Within optB86b-vdW, Bi3InS6 (space group P21/m) is found to have a unit cell volume (Z = 2) of 487.2 Å³.
monoclinic Ag2CdGeTe3Se (space group Cm, monoclinic) was studied in r²SCAN+rVV10, where its cell volume V (Z = 2) equals 481.1 Å³.
palmierite-type Ba3V2O8 was studied in DFT (PBEsol), where its unit cell volume (hexagonal axes, Z = 3) equals 608.6 Å³ and its volume per atom equals 15.61 Å³.
Y3RhPd2Sn3 (space group P-62m) was studied in r2SCAN meta-GGA, where its cell volume equals 192.6 Å³ and its number of atoms in the cell equals 9.
monoclinic HfTiO4 (space group P2_1/c, monoclinic) was studied in SevenNet-0 (machine-learned potential), where its unit cell volume (12 atoms) equals 140.3 Å³ and its volume per atom equals 11.69 Å³.
Within DFT-LDA, tetragonal MgIn2Ga (space group I-4m2, tetragonal) is found to have a volume of the conventional unit cell of 173.8 Å³, a number of atoms in the cell of 8 and a volume per atom of 21.72 Å³.
Within rigid-ion Morse (force field), orthorhombic ZnNiO2 (space group Pmmm, orthorhombic) is found to have a volume of the unit cell (4 atoms) of 36.50 Å³ and a volume per atom of 9.124 Å³.
Within AM05, tetragonal BaSrSn2N4 (space group I-4, tetragonal) is found to have a unit-cell volume (16 atoms) of 283.1 Å³.